Computed values

When tetragonal ThPb in I41/amd is calculated with r2SCAN, the energy above hull is 131 meV/atom, the cohesive energy is 4.73 eV/atom, the states at Fermi level is 0.86 per eV per atom, the unenhanced Sommerfeld coefficient is 4.04 mJ/(mol K²), the density is 11.85 g/cm³ and the formation energy with spin-orbit coupling is -0.380 eV/atom. In experiments on it, the density is 12.51 g/cm³ (tetragonal, related to α-ThSi2, X-ray density, X-ray powder diffraction).
When orthorhombic TbIrSi in Pnma is calculated with r2SCAN (remark: 4f levels left out), the energy above hull is 0.0 meV/atom, the states at Fermi level is 0.36 per eV per atom, the unenhanced Sommerfeld coefficient is 2.55 mJ/(mol K²), the density is 11.69 g/cm³ and the formation energy with spin-orbit coupling is -1.141 eV/atom.
We ran r2SCAN+rVV10 on monoclinic Rb7Mn12Sb12 in C2/m and found that its energy above hull is 2 meV/atom, its cohesive energy is 3.04 eV/atom, its states at Fermi level is 0.06 per eV per atom, its unenhanced Sommerfeld coefficient is 4.3 mJ/(mol K²), its density is 4.82 g/cm³ and its formation energy with spin-orbit coupling is -0.429 eV/atom.
We ran r2SCAN on Ba2Pd2Ag15 in R-3m and found that its energy above hull is 44 meV/atom, its cohesive energy is 3.04 eV/atom, its states at Fermi level is 0.31 per eV per atom, its unenhanced Sommerfeld coefficient is 14.1 mJ/(mol K²) and its density is 9.10 g/cm³.
When tetragonal Ag4AuGa4 in I4/mmm is calculated with r2SCAN, the energy above hull is 106 meV/atom, the cohesive energy is 2.90 eV/atom, the states at Fermi level is 0.31 per eV per atom, the unenhanced Sommerfeld coefficient is 6.57 mJ/(mol K²), the density is 9.82 g/cm³ and the formation energy with spin-orbit coupling is 0.023 eV/atom.
When triclinic EuZn(OH)4·H2O in P-1 is calculated with r2SCAN, the energy above hull is 0.0 meV/atom, the cohesive energy is 3.94 eV/atom, the states at Fermi level is 0.20 per eV per atom, the unenhanced Sommerfeld coefficient is 6.1 mJ/(mol K²) and the density is 3.91 g/cm³.
When monoclinic AuGe2Se2 in C2/m is calculated with r2SCAN+rVV10, the energy above hull is 65 meV/atom, the cohesive energy is 3.60 eV/atom, the states at Fermi level is 0.23 per eV per atom, the unenhanced Sommerfeld coefficient is 2.65 mJ/(mol K²), the density is 7.28 g/cm³ and the formation energy with spin-orbit coupling is -0.129 eV/atom.
When orthorhombic PdAu5Zn6 in Immm is calculated with r2SCAN, the energy above hull is 8 meV/atom, the cohesive energy is 2.79 eV/atom, the states at Fermi level is 0.24 per eV per atom, the unenhanced Sommerfeld coefficient is 7.0 mJ/(mol K²), the density is 13.4 g/cm³ and the formation energy with spin-orbit coupling is -0.291 eV/atom.
We ran r2SCAN on monoclinic KNiSnS3 in P21/m and found that its energy above hull is 54 meV/atom, its cohesive energy is 3.68 eV/atom, its states at Fermi level is 0.15 per eV per atom, its unenhanced Sommerfeld coefficient is 2.04 mJ/(mol K²), its density is 3.67 g/cm³ and its formation energy with spin-orbit coupling is -0.735 eV/atom.
We ran r2SCAN on La5MgCo2 in Immm and found that its energy above hull is 115 meV/atom, its cohesive energy is 3.81 eV/atom, its states at Fermi level is 0.90 per eV per atom, its unenhanced Sommerfeld coefficient is 16.88 mJ/(mol K²) and its density is 5.97 g/cm³.
We ran r2SCAN on trigonal LaScAu2Ga2 in P-3m1 and found that its energy above hull is 0.0 meV/atom, its cohesive energy is 4.28 eV/atom, its states at Fermi level is 0.34 per eV per atom, its unenhanced Sommerfeld coefficient is 4.80 mJ/(mol K²), its density is 9.43 g/cm³ and its formation energy with spin-orbit coupling is -0.900 eV/atom.
When orthorhombic V3CrMn in Cmcm is calculated with r2SCAN, the energy above hull is 12 meV/atom, the cohesive energy is 4.23 eV/atom, the states at Fermi level is 0.61 per eV per atom, the unenhanced Sommerfeld coefficient is 7.20 mJ/(mol K²) and the density is 6.89 g/cm³.
When rhombohedral ZrSnS2 in R-3m is calculated with r2SCAN, the energy above hull is 114 meV/atom, the cohesive energy is 4.95 eV/atom, the states at Fermi level is 0.50 per eV per atom, the unenhanced Sommerfeld coefficient is 4.68 mJ/(mol K²), the density is 4.72 g/cm³ and the formation energy with spin-orbit coupling is -1.228 eV/atom.
When orthorhombic CaPt5Si3 in Cmcm is calculated with r2SCAN, the energy above hull is 81 meV/atom, the cohesive energy is 5.79 eV/atom, the states at Fermi level is 0.32 per eV per atom, the unenhanced Sommerfeld coefficient is 6.84 mJ/(mol K²), the density is 11.84 g/cm³ and the formation energy with spin-orbit coupling is -0.821 eV/atom.
We ran r2SCAN on rhombohedral SrLa2Zn9 in R-3m and found that its energy above hull is 65 meV/atom, its cohesive energy is 2.19 eV/atom, its states at Fermi level is 0.52 per eV per atom, its unenhanced Sommerfeld coefficient is 14.8 mJ/(mol K²) and its density is 6.71 g/cm³.
We ran r2SCAN on monoclinic Ta2V3Mo4 in C2/m and found that its energy above hull is 92 meV/atom, its cohesive energy is 5.90 eV/atom, its states at Fermi level is 0.87 per eV per atom, its unenhanced Sommerfeld coefficient is 18.45 mJ/(mol K²), its density is 10.81 g/cm³ and its formation energy with spin-orbit coupling is -0.078 eV/atom.